First-principles data

According to r2SCAN+SOC, free carriers (electrons) in 2H-LiNbS2 (remark: The undoped crystal's own electrons and holes change the coefficient by 10 μV/K or more up to 10¹⁹ per cm³ at 900 K, and the second set's often at heavier doping and lower temperature too. Those values hang on the gap, and on giving electrons and holes the same relaxation time. r2SCAN usually makes a gap too narrow. HSE06 gives these bands a gap of 1.14 eV) has a Seebeck coefficient at 600 K (doping 1e+18 per cm³) of -681 μV/K, a Seebeck coefficient at 600 K (doping 1e+19 per cm³) of -485 μV/K, a Seebeck coefficient at 600 K (doping 1e+20 per cm³) of -291 μV/K and a Seebeck coefficient at 600 K (doping 1e+21 per cm³) of -122 μV/K.
At the HSE06+SOC level, electrons in SrSb2F12 (P-1) shows a Seebeck coefficient at 600 K (doping 1e+18 per cm³) of -544 μV/K, a Seebeck coefficient at 600 K (doping 1e+19 per cm³) of -348 μV/K, a Seebeck coefficient at 600 K (doping 1e+20 per cm³) of -164 μV/K and a Seebeck coefficient at 600 K (doping 1e+21 per cm³) of -41 μV/K.